Calculated properties

We ran r2SCAN on O migration by the interstitial mechanism in SiC (3C, charge 0) (remark: r2SCAN's barrier changed by +0.33 eV from the smaller supercell to the larger, so it may not be converged in the cell's size; this method missed its lab check) and found that its migration barrier (in all three dimensions) is 2.85 eV.
We ran HSE06 on interstitial silicon (Si<sub>i</sub>) diffusion in monoclinic zirconium oxide (net charge +4) and found that its migration barrier (within the (1 0 0) plane) is 2.36 eV.
We ran CCSD(T) embedded in RPA+ on oxygen vacancy (v<sub>O</sub>) diffusion in rhombohedral lithium metatantalate (doubly positive) (remark: not checked against measurements) and found that its migration barrier (one hop, over the shortest distance, 2.72 Å) is 0.92 eV.
When magnesium vacancy (v<sub>Mg</sub>) diffusion in wurtzite-derived magnesium germanium nitride (ion charge: 2, path: the easiest) is calculated with r²SCAN on a learned potential's paths, the migration barrier is 0.85 eV.
We ran r2SCAN on diffusion of the Mg<sub>Ga</sub>-v<sub>Ga</sub> complex in zinc-blende gallium(III) phosphide (net charge -4) (remark: The guest and the vacancy have formal charges of one sign, so they may repel, and be kept together only by the definition; In r2SCAN a form with the empty site further from the guest, or the host further rearranged, lies up to 0.3 eV below the lowest compact form; The r2SCAN search in 216 sites also met a path whose top is at only about 1.8 eV; this method missed its lab check) and found that its migration barrier (in all three dimensions) is 2.13 eV.
When interstitial iron (Fe<sub>i</sub>) diffusion in ordered ferroelectric Hf<sub>0.5</sub>Zr<sub>0.5</sub>O<sub>2</sub> (net charge 0, unpaired electrons: 2) is calculated with RPA+ on r²SCAN's orbitals (remark: this method missed its lab check), the migration barrier (along [1 0 0]) is 1.70 eV.
When Ag migration by the interstitial mechanism in YOF (R-3m) (rhombohedral, charge +1) is calculated with r2SCAN, the migration barrier (in all three dimensions) is 2.75 eV.
When N migration by the interstitial mechanism in In2O3 (bixbyite, charge +3) is calculated with HSE06 (remark: this method missed its lab check), the migration barrier (in all three dimensions) is 1.01 eV.
We ran RPA+ on HSE06's orbitals on diffusion of the Cl<sub>O</sub>-v<sub>O</sub> complex in rutile stannic oxide (triply positive) (remark: this method missed its lab check) and found that its migration barrier (in all three dimensions) is 1.87 eV.
When interstitial antimony (Sb<sub>i</sub>) diffusion in zinc-blende cadmium(II) telluride (singly positive) is calculated with HSE06 (remark: The search reached its limit of time before it had tried every likely hop, so a lower path is likelier than usual), the migration barrier (in all three dimensions) is 0.55 eV.
We ran r2SCAN on He migration by the interstitial mechanism in GaAs (F-43m) (zinc-blende, charge 0) and found that its migration barrier (in all three dimensions) is 0.69 eV.
We ran HSE06 on interstitial carbon (C<sub>i</sub>) diffusion in wurtzite zinc(II) oxide (net charge +4) (remark: this method missed its lab check) and found that its migration barrier (within the (0 0 1) plane) is 1.52 eV.
When N migration by the vacancy mechanism in GaN (wurtzite, charge +3) is calculated with RPA+ on HSE06's orbitals (remark: not checked against measurements), the migration barrier (one hop, over the shortest distance, 3.18 Å) is 2.94 eV.
We ran HSE06 on interstitial zinc (Zn<sub>i</sub>) diffusion in diamond-cubic germanium (net charge 0) (remark: At the lowest form or the saddle a carrier is only weakly bound, and spreads over much of the supercell) and found that its migration barrier (in all three dimensions) is 0.82 eV.
When interstitial lithium (Li<sub>i</sub>) diffusion in rock-salt magnesia (singly positive) is calculated with CCSD(T) embedded in RPA+ (remark: this method missed its lab check), the migration barrier (in all three dimensions) is 1.45 eV.
When interstitial gold (Au<sub>i</sub>) diffusion in zinc-blende indium(III) phosphide (singly positive) is calculated with CCSD(T) embedded in RPA+, the migration barrier (in all three dimensions) is 0.68 eV.
We ran r2SCAN on sulfur vacancy (v<sub>S</sub>) diffusion in rock-salt magnesium sulphide (doubly positive) (remark: not checked against measurements) and found that its migration barrier (one hop, over the shortest distance, 3.68 Å) is 1.87 eV.
When interstitial chlorine (Cl<sub>i</sub>) diffusion in tetragonal strontium titanium oxide (singly negative) is calculated with HSE06 (remark: this method missed its lab check), the migration barrier (in all three dimensions) is 1.54 eV.
When interstitial palladium (Pd<sub>i</sub>) diffusion in hexagonal lanthanum(III) oxide (doubly positive) is calculated with HSE06, the migration barrier (within the (0 0 1) plane) is 1.61 eV.
We ran HSE06 on interstitial bromine (Br<sub>i</sub>) diffusion in ordered zinc-blende In<sub>0.5</sub>Ga<sub>0.5</sub>As (singly negative) (remark: not checked against measurements) and found that its migration barrier (within the (0 0 1) plane) is 0.96 eV.
We ran RPA+ on r²SCAN's orbitals on interstitial ruthenium (Ru<sub>i</sub>) diffusion in zinc-blende ZnS (net charge 0, unpaired electrons: 2) (remark: this method missed its lab check) and found that its migration barrier (in all three dimensions) is 0.71 eV.